Computed values

Calculations on Cs2BaZn3F12 (R-3m) with r2SCAN meta-GGA yield a convex hull distance ΔE_hull of 13 meV/atom, a cohesive energy (E_coh) of 3.74 eV per atom, a N(EF) of 0.23 per eV per atom, an unrenormalized Sommerfeld coefficient γ0 of 9.9 mJ/(mol K²) and a theoretical density of 4.66 g/cc. With r2SCAN meta-GGA, we obtain for ScAl2 intermetallic (P63/mmc, #194) a convex hull distance ΔE_hull of 0.0 meV/atom, a cohesive energy (E_coh) of 4.27 eV per atom, a N(EF) of 0.51 per eV per atom, an unrenormalized Sommerfeld coefficient γ0 of 3.57 mJ/(mol K²) and a theoretical density of 3.05 g/cc. Experiment gives ScAl2 (Fd-3m) a density of 3.017 g/cm³ (X-ray density). With r2SCAN meta-GGA, we obtain for Sc4PTe2Se (P2/m, #10) a convex hull distance ΔE_hull of 26 meV/atom, a cohesive energy (E_coh) of 4.91 eV per atom, a N(EF) of 0.49 per eV per atom, an unrenormalized Sommerfeld coefficient γ0 of 9.12 mJ/(mol K²), a theoretical density of 5.05 g/cc and a formation energy per atom including spin-orbit coupling of -1.582 eV per atom. Calculations on Y2CuZn5 intermetallic (Cmcm, #63) with r2SCAN meta-GGA yield a convex hull distance ΔE_hull of 57 meV/atom, a cohesive energy (E_coh) of 2.78 eV per atom, a N(EF) of 0.49 per eV per atom, an unrenormalized Sommerfeld coefficient γ0 of 9.28 mJ/(mol K²) and a theoretical density of 6.48 g/cc.